- Ba2PdP2 (No. 12): r²SCAN+rVV10 electrons per atom (filled shells, Ba 5p) 6.0, band centre from the Fermi level (filled shells, Ba 5p) -13.24 eV, electrons per atom (filled shells, Pd 4d) 9.4, band centre from the Fermi level (filled shells, Pd 4d) -3.02 eV, electrons per atom (filled shells, P 3p) 4.3, band centre from the Fermi level (filled shells, P 3p) -2.20 eV
- CsSmSiS4 (P212121): r²SCAN and r²SCAN+rVV10 electronic permittivity 4.34, ionic permittivity 4.55, refractive index 2.08, birefringence 0.212, reflectance below the gap 0.123, electronic polarisability 23.7 Å³ per formula unit
- C14H20N2O2 (No. 4): r²SCAN+rVV10 nearest neighbours (H–O) 0.98 Å, nearest neighbours (C–H) 1.08 Å, nearest neighbours (C–O) 1.24 Å, nearest neighbours (C–N) 1.35 Å, nearest neighbours (C–C) 1.39 Å
- La2Ag2GeSi (No. 187): r2SCAN meta-GGA electrons per atom (filled shells, La 5d) 2.0, band centre from the Fermi level (filled shells, La 5d) -2.54 eV, electrons per atom (filled shells, La 4f) 0.2, band centre from the Fermi level (filled shells, La 4f) -1.76 eV, electrons per atom (filled shells, Ag 4d) 9.7, band centre from the Fermi level (filled shells, Ag 4d) -5.50 eV
- W3RhP2 (No. 44): r²SCAN+rVV10 volume 14.6 Å³ per atom
- YBiSn2O7 (Imma): r2SCAN meta-GGA distance to the next valence band 0.21 eV
- Ca2MgNi2 (No. 71): r2SCAN meta-GGA shear modulus 26.4 GPa, Young's modulus 67.4 GPa, Poisson ratio 0.28, density 3.53 g/cm³, hydrostatic bulk modulus 50.0 GPa, universal anisotropy index 0.42
- V3Mo2Ru (Cmmm), (010) surface, 12.8 Å film: r2SCAN meta-GGA density of states within about 0.2 eV of the Fermi level 0.730 states/eV per atom
- CaFeOS (No. 186): r2SCAN meta-GGA magnetic moment 0.00 μB per atom
- BaAl2GeO6 (C2/c): r2SCAN meta-GGA electrons per atom (filled shells, Ba 5p) 5.9, band centre from the valence band top (filled shells, Ba 5p) -10.11 eV, electrons per atom (filled shells, Al 3p) 0.7, band centre from the valence band top (filled shells, Al 3p) -2.95 eV, electrons per atom (filled shells, Ge 4s) 0.5, band centre from the valence band top (filled shells, Ge 4s) -6.98 eV
- CuSe2Cl (P21/c): r²SCAN+rVV10 bulk over shear modulus 1.88, longitudinal sound speed 2.93 km/s, transverse sound speed 1.63 km/s, mean sound speed 1.82 km/s, Debye temperature 190 K, minimum lattice thermal conductivity 0.42 W/(m K)
- LaCo4Ga (No. 191): r2SCAN meta-GGA volume 15.3 Å³ per atom
- tetragonal Sn(110)/orthorhombic BaBr2(001): r²SCAN+rVV10 shortest distance across 3.22 Å, interface dipole 0.33 eV
- SrIn5 (No. 191): r2SCAN meta-GGA bulk modulus 37 GPa
- Cu3Ag (I4/mmm), on the lattice of Pd3Ag: HISS density of states within about 0.2 eV of the Fermi level 0.230 states/eV per atom, mean Fermi velocity 14.51 10⁵ m/s
- ThGeO4 (No. 88): r2SCAN meta-GGA electronic permittivity by r2SCAN 4.11
- Ba2IrO5 (No. 62): r²SCAN+rVV10 shear modulus 52 GPa, Young's modulus 133 GPa
- Ag3Br2Cl3 (No. 8): r²SCAN+rVV10 energy above hull 37 meV/atom, cohesive energy 2.54 eV/atom, density 4.75 g/cm³
- face-centered cubic Al(100)/cubic CoSi(100): r²SCAN+rVV10 work of separation 2.73 J/m², shortest distance across 2.28 Å, contact potential -0.348 eV
- Zr4ZnInC2 (P-6m2), (11-20) surface, 8.3 Å film: r2SCAN meta-GGA surface energy 1.84 J/m²
- V3O5F3 (Cc), (010) surface, ending in F over F and 2 O, from the bulk band edges: r²SCAN+U surface ionization energy 7.23 eV
- Ba4Fe2PtO10 (Cmce): r²SCAN+U hole mass (along c) 2.1 m_e, hole mass (along a) 3.5 m_e, hole mass (along b) 8.2 m_e
- BaFeCr2O8 (No. 12): r²SCAN+U and HSE06 highest polar longitudinal frequency 978 cm-1
- Na2MgGeO4 (No. 7): r2SCAN meta-GGA rms displacement at 298 K (Ge, a) 0.079 Å, rms displacement at 298 K (Ge, b) 0.076 Å, rms displacement at 298 K (Ge, c) 0.077 Å, rms displacement at 298 K (O, a) 0.104 Å, rms displacement at 298 K (O, b) 0.102 Å, rms displacement at 298 K (O, c) 0.098 Å